Simulation summary

Q: What does r²SCAN+rVV10 give for YAuSnTe3 in Cmcm?
A: The DOS(EF) (with SOC) is 0.03 per eV per atom.

Q: What does DFT-r2SCAN give for SrIrCuSi2 in I-4m2?
A: The DOS(EF) (with SOC) is 0.41 per eV per atom.

Task: estimate the DFT-r2SCAN result for Ca2TiPt3Si4 in P-4m2.
Answer: DOS(EF) (with SOC) 0.39 per eV per atom and binding energy per atom relative to free atoms (SOC included) 5.22 eV atom⁻¹

Task: estimate the DFT-r2SCAN result for SrPt6B4 in P-3m1.
Answer: DOS(EF) (with SOC) 0.30 per eV per atom